DFT results

Crystal & Symmetry & Functional & Result \\
\hline
Ca2La & Fd-3m & MS2 & cell volume 1044 Å³; number of formula units Z 8; volume per atom 43.50 Å³ \\
TeSe2 & R-3m & r2SCAN+D3(BJ) & unit cell volume (hexagonal axes, Z = 3) 251.2 Å³ \\
Ta2WNbMo2C3N3 & Cm & r²SCAN & volume of the unit cell 251.4 Å³; number of atoms in the cell 24 \\
TiIr4Cu & F-43m & PBEsol & unit-cell volume (24 atoms) 368.1 Å³; volume per atom 15.34 Å³ \\
BaPd(IO3)4 & P1 & HSE06 & unit cell volume 315.4 Å³; number of atoms in the cell 18; volume per atom 17.52 Å³ \\
ZnSiN2 & P-6m2 & PBE+D3 & volume of the conventional unit cell (Z = 1) 46.75 Å³ \\
LaHfAu2Ga2 & P-6m2 & PBEsol & cell volume 121.8 Å³; number of atoms in the cell 6 \\
ZnPdGa2Te5 & P1 & r2SCAN+rVV10 & conventional cell volume (Z = 8) 2035 Å³ \\
AgInSe2 & P4/nmm & PET-OMat-S (machine-learned potential) & unit cell volume (Z = 2) 186.2 Å³; volume per atom 23.27 Å³ \\
Sc2AlIn3Te8 & C2/m & PBEsol & volume of the unit cell 883.6 Å³; number of formula units Z 2; volume per atom 31.56 Å³ \\
Ti2YS & R3m & r2SCAN+SOC & unit cell volume (hexagonal axes) 245.2 Å³; number of atoms in the cell 12 \\
Zn2SnPbAs2Sb2 & Fmm2 & PET-OMAD-S (machine-learned potential) & conventional cell volume 914.5 Å³; number of formula units Z 4 \\